Compound	Space group	System	Functional	Remark	net spin moment [μ_B/atom]
monoclinic KVMoO₆	#9	-	r2SCAN	-	0.00
monoclinic Cr₂TiNbN₄	#10	up-up-down magnetic order	LDA	-	0.15
rhombohedral Na₄Sc₃VO₈	#166	-	r²SCAN+U	-	0.00
triclinic BiCrGeO₅	#2	-	r²SCAN+U	-	0.00
tetragonal Y₂NiO₄	#139	-	r2SCAN	-	0.00
tetragonal Tl₁₆La₁₆RhTi₁₄VO₆₄	#99	-	r²SCAN+U+rVV10	-	0.00
rhombohedral MnAl₂TiO₆	#146	(0001) in-plane biaxial strain of -1%	PBEsol	not the ground state	0.50
Ca2Cu2Te3	Pnma	-	r2SCAN	-	0.00